compound	space group	method	result
C$_{18}$H$_{30}$Cl$_2$O$_2$P$_2$PtS$_2$	P$\bar{1}$	r²SCAN+rVV10 shifted to the HSE06 gap	n$_∞$ 1.82; electronic part of the relative permittivity (ε$_{el}$) 3.32; refractive index at 589 nm 1.87; long-wavelength refractive-index anisotropy 0.200; refractive-index anisotropy at 589 nm 0.242; Abbe value 22
Tl2Bi2SnS6	P-31m	r²SCAN shifted to the HSE06 gap+SOC	n$_∞$ 3.18; electronic part of the relative permittivity (ε$_{el}$) 10.1; refractive index at 589 nm 3.87; long-wavelength refractive-index anisotropy 0.049; refractive-index anisotropy at 589 nm 0.432; direct absorption edge (α = 1 μm⁻¹) 1.53 eV
MgFe$_4$P$_4$O$_{16}$	Pm	r²SCAN+U shifted to the HSE06 gap	n$_∞$ 1.80; electronic part of the relative permittivity (ε$_{el}$) 3.25; refractive index at 589 nm 1.86; long-wavelength refractive-index anisotropy 0.027; refractive-index anisotropy at 589 nm 0.038; direct absorption edge (α = 1 μm⁻¹) 2.73 eV
ZnCd$_2$Te$_2$Se	Cmc2$_1$	r²SCAN+rVV10 shifted to the HSE06 gap	n$_∞$ 2.63; electronic part of the relative permittivity (ε$_{el}$) 6.91; refractive index at 589 nm 2.93; long-wavelength refractive-index anisotropy 0.027; refractive-index anisotropy at 589 nm 0.032; direct absorption edge (α = 1 μm⁻¹) 1.84 eV